BaCu₂O₃ (Fdd2, orthorhombic) by r2SCAN meta-GGA → ρ_calc 5.61 g/cc, atomisation energy per atom 4.44 eV atom⁻¹
BaCu₂Se₆Te₂ (P1̄, triclinic) by r²SCAN+rVV10 → bulk modulus K 23 GPa
amorphous Hf–Si–O (16.7 at.% Hf, 16.7 at.% Si and 66.7 at.% O), Te_{Hf} center, mean over sites by HSE06 hybrid DFT (remark: this method missed its lab check; a learned potential made the glass; only 1 of 6 sites gave a value) → vertical trap level above the valence band edge for q = 0 → -1 6.00 eV, Ec − E_vert(0→-1) -0.07 eV
AlAu₇Zn₂ (P3m1, trigonal) by r2SCAN meta-GGA → Au-5d N(EF) per eV per Au atom 0.088, Zn-3d N(EF) per eV per Zn atom 0.007, Al-3p N(EF) per eV per Al atom 0.44